DFT results

Task: estimate the MACE-MPA-0 (machine-learned potential) result for BaSrNi2Si2 (P4mm).
Answer: cell volume V 150.8 Å³ and number of atoms in the cell 6

Q: What does optB88-vdW give for HgCd3S3Se (P3m1)?
A: The cell volume V (8 atoms) is 217.4 Å³.